CaMn2Ge2 (I4/mmm) by r²SCAN -> net moment per formula unit 0.00 μB
Gd3Co4Zn2Si6 (I4/mmm) by r²SCAN -> total magnetic moment per formula unit 8.88 μB
V2CoNi3 (P4/mmm) by HSE06 (remark: doubtful: the cell isn't fully relaxed; another spin order may be lower) -> total magnetic moment 2.57 μB per formula unit
GaAlN2 (I-42d) by r²SCAN -> net moment 0.00 μB/formula unit
Co2Ni5Pd2 (C2/m) by r²SCAN -> magnetic moment 8.12 μB per formula unit
K2NiBr4 (I4/mmm) by r²SCAN (remark: other calculations of this phase find no net moment) -> total spin moment 2.00 μB per formula unit
HgCdGeS4 (I-4) by HSE06+D3 -> net magnetic moment 0.00 μB per formula unit
Ni2PtSe4 (P-1) by r²SCAN -> total spin moment 0.00 μB/formula unit
Ca3Sn2Sb2Te2 (P-3m1) by r²SCAN+rVV10 -> magnetic moment 0.00 μB/formula unit
antiperovskite Fe3SnN by r²SCAN -> magnetic moment per formula unit 6.53 μB
MgCo4P2 (P42/mnm) by r²SCAN -> total magnetic moment 0.00 μB/formula unit
Ca10Si6F (I-42m) by r²SCAN -> total magnetic moment 0.97 μB/formula unit
calcite-type VBO3 by optB88-vdW -> magnetic moment per formula unit 2.0 μB
Ni2MnIn (Fm-3m) by PBEsol -> net magnetic moment 4.12 μB/formula unit
Mn2FeGaO5 (P63/mmc) by r²SCAN -> total spin moment 0.00 μB per formula unit
ZrSeS2 (P21/m) by r²SCAN+rVV10 -> total magnetic moment per formula unit 0.00 μB
In2GeSe (I-42d) by HSE06 -> total spin moment 0.00 μB per formula unit
tetragonal CsSnBr3 by r²SCAN+rVV10 -> total magnetic moment per formula unit 0.00 μB
LaSnF7 (Pmmn) by r²SCAN+rVV10 -> total magnetic moment per formula unit 0.00 Bohr magnetons
orthorhombic YNiO3 by r²SCAN -> total magnetic moment per formula unit 1.0 μB
rhombohedral NdAlO3 by PBE (remark: other calculations of this phase find no net moment) -> total spin moment 3.0 μB per formula unit
Li2MgHfZrN4 (P3m1) by r²SCAN -> net moment 0.00 μB/formula unit
NiTcF6 (I4/m) by r²SCAN+U -> net magnetic moment 5.00 μB/formula unit
Y2RhTl8 (P4/mmm) by r²SCAN -> net moment 0.00 μB/formula unit